Formula, Space group, Theory, Remark, Result
FeTeS, Pmn21, MACE-MPA-0 (machine-learned potential), doubtful: it relaxed to a cell whose proportions differ from the given one's by over 8%, unit cell volume (Z = 2) 103.1 Å³; volume per atom 17.18 Å³
tetragonal Pb₂CuHgO₄, No. 123, PBEsol, -, conventional cell volume (8 atoms) 130.1 Å³